[r2SCAN+rVV10 shifted to the HSE06 gap] Rb2ZnI4 (P21/m): refractive index in the long-wavelength limit = 1.86, high-frequency dielectric constant = 3.46, 589 nm refractive index = 1.91, long-wavelength birefringence = 0.010, refractive-index anisotropy at 589 nm = 0.010, Abbe no. = 24
[r2SCAN+rVV10 shifted to the HSE06 gap] C10H5BrF6O3S (P-1): refractive index in the long-wavelength limit = 1.70, high-frequency dielectric constant = 2.89, 589 nm refractive index = 1.74, long-wavelength birefringence = 0.265, refractive-index anisotropy at 589 nm = 0.320, Abbe no. = 20